{"formula": "β-SnB4O7", "case": "electron self-trapping", "xc": "r2SCAN", "remark": "no self-trapped carrier was found", "polaron self-trapping energy [eV]": 0.00}
{"formula": "KScO2", "sg": "#166", "case": "small hole polaron", "xc": "r2SCAN", "polaron self-trapping energy [eV]": 0.43, "energy level above the valence band maximum [eV]": 1.46, "lattice distortion energy [eV]": 1.03}
{"formula": "YPS4", "sg": "I41/acd", "case": "self-trapped hole", "xc": "r2SCAN", "polaron self-trapping energy [eV]": 0.20, "energy level above the valence band maximum [eV]": 0.93, "lattice distortion energy [eV]": 0.73}
{"formula": "AuInS", "sg": "#14", "case": "small hole polaron", "xc": "r2SCAN", "remark": "no self-trapped carrier was found", "polaron self-trapping energy [eV]": 0.00}
{"formula": "Na2SiO2(OH)2·4H2O", "sg": "P-1", "case": "self-trapped hole", "xc": "r²SCAN+rVV10", "polaron self-trapping energy [eV]": 1.41, "energy level above the valence band maximum [eV]": 4.00, "lattice distortion energy [eV]": 2.55}
{"formula": "Al2GeO4F2", "sg": "Pnma", "case": "self-trapped electron", "xc": "r2SCAN", "polaron self-trapping energy [eV]": 0.31, "depth of the level below the bottom of the conduction band [eV]": 2.12, "lattice distortion energy [eV]": 1.81, "hopping energy barrier E_hop [eV]": 0.31}
{"formula": "half-Heusler YPdSb", "sg": "#216", "case": "electron self-trapping", "xc": "r2SCAN", "remark": "no self-trapped carrier was found", "polaron self-trapping energy [eV]": 0.00}
{"formula": "antiferrodistortive SrTiO3", "case": "small hole polaron", "xc": "r2SCAN", "remark": "By its imaginary polar vibration the perfect crystal would distort at 0 K, and these numbers are for the undistorted form", "polaron self-trapping energy [eV]": 0.17, "energy level above the valence band maximum [eV]": 0.93, "lattice distortion energy [eV]": 0.76}